Simulation summary

Bi2MgTe4 (space group R-3m) by r²SCAN+rVV10 → unit cell volume (hexagonal axes) 684.2 Å³, number of atoms in the cell 21, volume per atom 32.58 Å³
intermetallic Mn3Ru (space group Pm-3m) by LAK (remark: doubtful: a missing or small moment may come from starting with too little spin, or none) → unit cell volume (Z = 1) 46.95 Å³, volume per atom 11.74 Å³
ZrZnSn (space group P63/mmc) by MACE-MPA-0 (machine-learned potential) (remark: doubtful: it relaxed to a cell whose proportions differ from the given one's by over 8%) → unit cell volume 118.7 Å³, number of atoms in the cell 6
Zr3ON (space group R32) by DFT (PBEsol) → unit cell volume (hexagonal axes, Z = 6) 421.7 Å³
intermetallic WPt6Zn (space group P4/mmm) by DFT (PBEsol) → unit cell volume 118.3 Å³, number of formula units Z 1
intermetallic Y2Pt4ZnIn3 (space group P-4m2) by SevenNet-0 (machine-learned potential) → unit cell volume 208.9 Å³, number of atoms in the cell 10, volume per atom 20.89 Å³
sphalerite (zinc monosulfide) by PET-OMAD-S (machine-learned potential) → unit cell volume 153.8 Å³, number of atoms in the cell 8
chromous oxide (space group P4_2/mmc) by OFR2 (remark: not the ground state) → unit cell volume 45.59 Å³, number of atoms in the cell 4, volume per atom 11.40 Å³
intermetallic NiPtAg2Au4 (space group P4/mmm) by PET-OMat-S (machine-learned potential) → unit cell volume (Z = 2) 268.0 Å³, volume per atom 16.75 Å³
rhenium oxide tetrafluoride (space group C2/c) by r²SCAN+rVV10 → unit cell volume (Z = 16) 1308 Å³, volume per atom 13.63 Å³
C2NS2Cl3 (space group P2_1/m) by r²SCAN+D4 → unit cell volume 343.0 Å³, number of formula units Z 2
MgZnS2 (magnesium zinc sulfide) (space group I-42d) by r2SCAN meta-GGA → unit cell volume 337.4 Å³, number of formula units Z 4
intermetallic Na4Mg4Pb3 (space group I-4m2) by r2SCAN meta-GGA → unit cell volume 570.9 Å³, number of atoms in the cell 22, volume per atom 25.95 Å³
Ti5NbC3 (titanium niobium carbide) (space group P31m) by r2SCAN meta-GGA → unit cell volume 120.1 Å³, number of formula units Z 1
beryllium carbonate (space group Pma2) by r²SCAN0 → unit cell volume (Z = 4) 200.8 Å³
ordered Cd0.25Zn0.75O (space group R3m) by r2SCAN meta-GGA → unit cell volume (hexagonal axes) 306.9 Å³, number of atoms in the cell 24
Cu2AgSbTe4 (space group I-42m) by DFT-LDA → unit cell volume 456.0 Å³, number of atoms in the cell 16, volume per atom 28.50 Å³
CuAgHgI4 (copper silver mercury iodide) (space group I-4) by GFN1-xTB (tight binding) → unit cell volume 499.0 Å³, number of formula units Z 2
Rb2P3 (rubidium phosphide) (space group Fmmm) by r²SCAN+rVV10 → unit cell volume 1248 Å³, number of formula units Z 8, volume per atom 31.20 Å³
ordered Sc0.25In0.5Al0.25N (space group Pmm2) by r2SCAN meta-GGA → unit cell volume (8 atoms) 90.42 Å³, volume per atom 11.30 Å³
Sc2Rh4Zn2B (space group I4/mmm) by HSE06 hybrid DFT → unit cell volume 255.8 Å³, number of atoms in the cell 18, volume per atom 14.21 Å³
intermetallic MgTiIrPt (space group I-4m2) by r²SCAN+SOC → unit cell volume (Z = 2) 119.9 Å³
ordered In0.75Ga0.25Se (space group Pm) by MACE-MPA-0+D3(BJ) (machine-learned potential) → unit cell volume 460.5 Å³, number of atoms in the cell 16
Hg2MgZn3Se6 (mercury magnesium zinc selenide) (space group P1) by MACE-MPA-0 (machine-learned potential) → unit cell volume (12 atoms) 317.8 Å³